Computed values

Cu$_2$Ga$_2$TeS$_3$ (C2), $\mathrm{V_{Te}}$ center by r2SCAN with HSE06 band edges (remark: further charges may be stable) → emission width at 300 K (hole capture at charge -1) 0.30 eV
Ti$_2$FePdPt$_2$Al$_2$ (P$\bar{4}$m2) by r2SCAN → log moment slope with log volume 1.48, hydrostatic bulk modulus 185 GPa
Zn4SeS3 (Pmn21) by r2SCAN, of the electrons alone, at long wavelengths → refractive index 2.369, birefringence 0.028
Sn(OH)Br (I$\bar{4}$) by r2SCAN+rVV10 → volume 19.8 Å³/atom